triclinic C7H14N4OS (P-1) | r²SCAN+rVV10 | Vzz at the O nucleus 19.8 ×10²¹ V/m² | O quadrupolar asymmetry parameter ηQ 0.60 | absolute value of eQV_zz/h at the oxygen nucleus 12.3 MHz | highest O NQR frequency 3.47 MHz | Vzz at the S nucleus 20.6 ×10²¹ V/m² | S quadrupolar asymmetry parameter ηQ 0.71
monoclinic CaSr5Te6 (C2/m) | r²SCAN+rVV10 | compression modulus 37 GPa
cubic MgRh4Sr (F-43m) | GGA-PBEsol | density of electronic states g(E) within roughly 0.4 eV on either side of the Fermi level 1.131 states/eV per atom
rhombohedral AcKSSe (R3m) | r²SCAN+rVV10 | ab-plane effective electron mass 0.56 m₀ | effective electron mass in the c direction 0.63 m₀
crystalline HfMo/a-HfO2, with 7 O/nm² at the interface | r²SCAN with HSE06 band edges (remark: a learned potential made the glass; doubtful) | p-type Schottky barrier height 4.335 eV
monoclinic As2Cu3Sr (C2/m) | r²SCAN | enthalpy of formation -0.50 eV atom⁻¹
perovskite LaLuO3, vacant O site (VO), on the 4c site with fractional coordinates (0.45, 0.25, 0.62) | HSE (remark: further charges may be stable) | (1+/2+) double donor level above the valence band 3.06 eV | (1+/2+) double donor level below the conduction band 3.31 eV | (0/1+) donor level above the valence band 4.09 eV | (0/1+) donor level below the conduction band 2.27 eV | (2-/0) transition level above the valence band 5.56 eV | (2-/0) transition level below the conduction band 0.80 eV
monoclinic C3Lu3Sc (Cc) | r²SCAN+SOC (remark: doubtful: it includes the strain energy of another functional's geometry) | Sc4C3–Lu4C3 mixing energy (I-43d endmembers as reference) 7.303 meV atom⁻¹
tetragonal Nb4Ti (I4/m) | HSE (remark: doubtful: it includes the strain energy of another functional's geometry) | enthalpy of formation 0.04 eV atom⁻¹
cubic AgF6Rh (Fm-3m) | r²SCAN | energy above the convex hull 63 meV atom⁻¹ | atomisation energy per atom 3.22 eV atom⁻¹ | ρ_calc 3.68 g/cm3
MgCd2Zn3Te6 (Pmm2), neutral Te vacancy (site 4 of 6), 24-atom cell, from the pure elements | HSE (remark: doubtful: it includes the strain energy of another functional's geometry) | energy of formation 3.30 eV
triclinic C13H19F2NO5 (P-1) | r²SCAN+rVV10 | Vzz at the N nucleus -5.27 ×10²¹ V/m² | N quadrupolar asymmetry parameter ηQ 0.55 | absolute value of eQV_zz/h at the nitrogen nucleus 2.61 MHz | highest N NQR frequency 2.31 MHz
C8H18N2O4 (C2/m), at 2 GPa | rVV10 | frequency of the lowest Γ-point optical mode (negative values denote imaginary frequencies) -104.4 cm^-1
Li4ZnN2 (R-3m) | LDA | conduction-band effective mass 0.67 m₀
CaBiAlO4 (Cmcm) | r²SCAN + SOC | valence-band spin splitting 0.00 meV | linear-in-k valence-band spin-splitting parameter 0.00 eV Å | spin splitting ΔCB 0.00 meV | spin-splitting coefficient αCB 0.00 eV Å
trigonal FeMn (P-3m1) | r²SCAN | plasma frequency ωp 3.51 eV | r.m.s. Fermi speed 2.62 ×10⁵ m/s | ρ0λ product 12.7 ×10⁻¹⁶ Ω m² | minimum plasma energy ħω_p 2.58 eV | largest principal plasma frequency 3.89 eV | product of resistivity and electron mean free path along the most favourable axis 11.3 ×10⁻¹⁶ Ω m²
rock-salt CaO (Fm-3m), Mg on Ca's site, in the growth that favours it most | r²SCAN with HSE06 band edges | formation energy at the VBM for charge state +2 1.25 eV | formation energy at the VBM for charge state 0 0.73 eV
tetragonal NbRhTa2 (P42/mmc) | r²SCAN | reflectivity (450 nm) 67 % | reflectivity (550 nm) 65 % | reflectivity (633 nm) 65 % | reflectivity (650 nm) 65 %
rhombohedral Cl8Na3PbTl3 (R-3m) | r²SCAN+rVV10 | ab-plane effective electron mass 0.56 m₀ | effective electron mass in the c direction 0.68 m₀
orthorhombic BiO4Sc (Cmmm) | r²SCAN | conduction-band effective mass 0.27 m₀
MnSiO3 (R-3), on the lattice of MnGeO3 | r²SCAN | frequency of the lowest Γ-point optical mode (negative values denote imaginary frequencies) 140.3 cm^-1
tetragonal Ge2RhYZn (I-4m2) | r²SCAN | imaginary dielectric function ε2 (interband only) at 3 eV 13 | imaginary dielectric function ε2 (interband only) at 5 eV 10
rhombohedral NP3S3Sc8 (R-3m) | r²SCAN | mean interband ε″ (800–2500 nm) 15
cubic Y2O3 (Ia-3), Ge on Y's site next to N on O's site | HSE (remark: Ge_Y–N_O(+5) may not be converged) | net magnetic moment of the defect with charge +5 1 μB
hexagonal AuSbSr (P63/mmc) | r²SCAN+rVV10 | ε1 at 633 nm 18 | imaginary relative permittivity (2nk) at 633 nm 24
Zr4BiSbAs2 (P-6m2) | r²SCAN | per-atom electron population of the occupied Sb(5s) states 1.5 | centroid of the occupied Sb 5s PDOS (EF = 0) -9.75 eV | per-atom electron population of the occupied Sb(5p) states 3.7 | centroid of the occupied Sb 5p PDOS (EF = 0) -2.96 eV | per-atom electron population of the occupied As(4s) states 1.5 | centroid of the occupied As 4s PDOS (EF = 0) -11.94 eV
orthorhombic GaI (Cmcm) | rev-vdW-DF2 | enthalpy of formation -0.39 eV atom⁻¹
tetragonal FrHgLiTe2 (I-4m2) | r²SCAN | conduction-band effective mass 0.13 m₀
hexagonal AlNbTi (P63/mmc) | r²SCAN | C_abs/V of a small sphere in water (400–700 nm) 13 μm²/μm³ | C_abs/V of a small sphere in water (700–1350 nm) 4.1 μm²/μm³
trigonal F2O6P2Zr (P-3m1), positive charge carriers (holes) | HSE06 + SOC | Seebeck coefficient (1e+18 cm⁻³ doping, 300 K) 646 uV/K | Seebeck coefficient (1e+19 cm⁻³ doping, 300 K) 448 uV/K | Seebeck coefficient (1e+20 cm⁻³ doping, 300 K) 253 uV/K | Seebeck coefficient (1e+21 cm⁻³ doping, 300 K) 75 uV/K
orthorhombic Cu3Ga (Imm2) | r²SCAN | imaginary dielectric function ε2 (interband only) at 3 eV 11 | imaginary dielectric function ε2 (interband only) at 5 eV 7.6
monoclinic F8NiY2 (C2/m), (110) face, d_slab = 11.0 Å | PBEsol+DMFT | largest long-lived d-shell local moment in the paramagnetic state 1.929 μB | largest instantaneous d-shell magnetic moment 1.947 μB